DFT results

We ran r2SCAN on Ca2OsH6 (space group Fm-3m, #225) (at 300 K) and found that its frequency below which heat is carried in 100 nm grains (50%) is 100 cm-1 and its frequency below which heat is carried in 100 nm grains (90%) is 188 cm-1.
When Na2ZnSiO4 (space group Pc) (at 600 K) is calculated with r2SCAN, the frequency below which heat is carried in 100 nm grains (50%) is 63 cm-1 and the frequency below which heat is carried in 100 nm grains (90%) is 156 cm-1.
When CoPtRuO6 (space group P-31c, #163) (at 300 K) is calculated with r2SCAN+U, the frequency below which heat is carried in 100 nm grains (50%) is 88 cm-1 and the frequency below which heat is carried in 100 nm grains (90%) is 206 cm-1.
We ran r2SCAN on neodymium orthovanadate (space group I4_1/amd, #141) (at 300 K) and found that its frequency below which heat is carried in 100 nm grains (50%) is 73 cm-1 and its frequency below which heat is carried in 100 nm grains (90%) is 186 cm-1.
We ran r2SCAN on MgBeS2 (space group Cm, #8) (at 600 K) and found that its frequency below which heat is carried in 100 nm grains (50%) is 110 cm-1 and its frequency below which heat is carried in 100 nm grains (90%) is 246 cm-1.
We ran r2SCAN on BiMgVO5 (space group P2_1/c, #14) (at 600 K) and found that its frequency below which heat is carried in 100 nm grains (50%) is 46 cm-1 and its frequency below which heat is carried in 100 nm grains (90%) is 316 cm-1.
When HfTeO5 (space group C2/c, #15) (at 600 K) is calculated with r2SCAN, the frequency below which heat is carried in 100 nm grains (50%) is 102 cm-1 and the frequency below which heat is carried in 100 nm grains (90%) is 307 cm-1.
We ran r2SCAN+U on ZnNiMnF6 (space group P-31c) (at 300 K) and found that its frequency below which heat is carried in 100 nm grains (50%) is 76 cm-1 and its frequency below which heat is carried in 100 nm grains (90%) is 186 cm-1.
We ran r2SCAN+rVV10 on KBa4Sb3O (space group I4/mcm, #140) (at 600 K) and found that its frequency below which heat is carried in 100 nm grains (50%) is 32 cm-1 and its frequency below which heat is carried in 100 nm grains (90%) is 101 cm-1.
When Ag2AlCr2S6 (space group C2/m, #12) (at 300 K) is calculated with r2SCAN, the frequency below which heat is carried in 100 nm grains (50%) is 88 cm-1 and the frequency below which heat is carried in 100 nm grains (90%) is 178 cm-1.
When ordered Mg0.8Zn0.2O (space group C2/m, #12) (at 300 K) is calculated with r2SCAN, the frequency below which heat is carried in 100 nm grains (50%) is 226 cm-1 and the frequency below which heat is carried in 100 nm grains (90%) is 437 cm-1.
When Y2FeO5 (space group Pnma, #62) (at 600 K) is calculated with r2SCAN+U, the frequency below which heat is carried in 100 nm grains (50%) is 75 cm-1 and the frequency below which heat is carried in 100 nm grains (90%) is 261 cm-1.